Calculated properties

- LuCuO2 [R-3m]: r2SCAN+U, at the ground state's structure estimated E$_C$ − E_5d(Ce³⁺) 0.28 eV